First-principles data

ScZrCu2Ga2 in P-6m2 by r²SCAN -> volume of the conventional unit cell 99.07 Å³, number of atoms in the cell 6
ordered In$_{0.25}$Ga$_{0.75}$N in R3m by PBE -> volume of the conventional unit cell (hexagonal axes) 307.6 Å³, number of atoms in the cell 24
TaPtSSe3 in P3m1 by rVV10 -> volume of the conventional unit cell (6 atoms) 134.4 Å³, volume per atom 22.39 Å³
Rb$_2$NiO$_2$ in I4/mmm by PBE -> volume of the conventional unit cell 237.4 Å³, number of formula units Z 2
Fe$_{11}$Si in Cmmm by PBEsol -> volume of the conventional unit cell 258.7 Å³, number of atoms in the cell 24
SrUO$_4$ (strontium monouranate) in R$\bar{3}$m by r²SCAN -> volume of the conventional unit cell (hexagonal axes, 18 atoms) 247.0 Å³
In$_2$YAlN$_4$ in P3m1 by PET-OMat-S (machine-learned potential) -> volume of the conventional unit cell (8 atoms) 122.3 Å³
Mg5Zn2In in I4/mcm by r²SCAN -> volume of the conventional unit cell (32 atoms) 662.1 Å³
Zr$_2$Sn in I4/mmm by r²SCAN -> volume of the conventional unit cell 274.1 Å³, number of atoms in the cell 12, volume per atom 22.84 Å³
beta-Cr2N in P-31m by r2SCAN+rVV10 -> volume of the conventional unit cell 84.75 Å³, number of formula units Z 3
TaMn$_3$Pd$_{12}$ in P4/mmm by PBEsol -> volume of the conventional unit cell (Z = 1) 231.8 Å³
NaTh$_2$AgSb$_2$O$_2$ in P$\bar{4}$m2 by r²SCAN -> volume of the conventional unit cell 170.6 Å³, number of formula units Z 1
RbSrCl₃ in No. 127 by HSE06 -> volume of the conventional unit cell (10 atoms) 345.4 Å³
ordered Ba$_{0.5}$Sr$_{0.5}$Al in Cmcm by r²SCAN -> volume of the conventional unit cell (16 atoms) 639.7 Å³
CuMnF$_4$ in I4$_1$md by r2SCAN+U -> volume of the conventional unit cell (Z = 4) 299.3 Å³, volume per atom 12.47 Å³
mullite-type Bi$_2$Ga$_4$O$_9$ by AM05 -> volume of the conventional unit cell 395.4 Å³, number of atoms in the cell 30, volume per atom 13.18 Å³
Lu$_3$TaO$_7$ in Pnma by r²SCAN -> volume of the conventional unit cell 558.8 Å³, number of atoms in the cell 44
HfInSe$_2$ in R$\bar{3}$m by mBEEF -> volume of the conventional unit cell (hexagonal axes) 338.5 Å³, number of atoms in the cell 12
YIrB in Pbca by r²SCAN -> volume of the conventional unit cell 412.3 Å³, number of atoms in the cell 24, volume per atom 17.18 Å³
SrCaCo4As4 in P4/mmm by r²SCAN -> volume of the conventional unit cell 171.8 Å³, number of formula units Z 1
MgZrO$_3$ (magnesium zirconium trioxide) in R$\bar{3}$ by r²SCAN -> volume of the conventional unit cell (hexagonal axes, Z = 6) 348.3 Å³
MoO2Cl2 in Pmc21 by SCAN+rVV10 -> volume of the conventional unit cell 236.2 Å³, number of formula units Z 2
alpha-P4S3 in Pnma by optB88-vdW -> volume of the conventional unit cell (Z = 8) 1382 Å³
SbTeBr in P3m1 by r2SCAN+D3(BJ) -> volume of the conventional unit cell 99.63 Å³, number of formula units Z 1
ScMo$_2$O$_6$ in P4$_2$/mnm by r²SCAN -> volume of the conventional unit cell 206.8 Å³, number of atoms in the cell 18
RbCuInF₆ in No. 149 by r²SCAN -> volume of the conventional unit cell (9 atoms) 158.1 Å³, volume per atom 17.57 Å³
AgIn$_{31}$P$_{32}$ in P$\bar{4}$3m by r2SCAN+rVV10 -> volume of the conventional unit cell 1624 Å³, number of atoms in the cell 64
SrInGaO$_4$ in P$\bar{1}$ by r²SCAN -> volume of the conventional unit cell 196.1 Å³, number of atoms in the cell 14
Sr$_2$BiTaO$_6$ in Amm2 by PBEsol -> volume of the conventional unit cell (20 atoms) 328.5 Å³, volume per atom 16.43 Å³
NaLi$_2$S$_9$ in Imm2 by HSEsol -> volume of the conventional unit cell 476.2 Å³, number of formula units Z 2
La$_2$IrO$_6$ in P2$_1$/c by r²SCAN -> volume of the conventional unit cell (Z = 2) 264.1 Å³, volume per atom 14.67 Å³
Ti$_2$Ir$_5$Mn in Amm2 by PET-OMat-S (machine-learned potential) -> volume of the conventional unit cell 231.3 Å³, number of atoms in the cell 16